DFT results

When orthorhombic Hg3Te2S [Cmc21] is calculated with r2SCAN+rVV10, the V_zz(Te) is -1.61 ×10²¹ V/m², the asymmetry parameter of the electric field gradient at Te is 0.59, the V_zz(S) is 1.65 ×10²¹ V/m², the asymmetry parameter of the electric field gradient at S is 0.73, the unsigned quadrupole coupling constant (QCC) of S is 2.77 MHz and the S NQR frequency ν_NQR (highest line) is 1.50 MHz.
When BaRu2Ge2 [Fddd] (+1.5% biaxial strain in the (010) plane) is calculated with PET-OMAD-S (machine-learned potential), the atomic volume is 21 A^3/atom.
When Rb2LiSbBr6 [Fm-3m] is calculated with r2SCAN+rVV10, the energy separation ΔE to the next valence band is 0.73 eV.
We ran DFT (r2SCAN) on monoclinic Pt5B2 [C2/c] and found that its calculated band gap in the presence of spin-orbit coupling is 0.00 eV.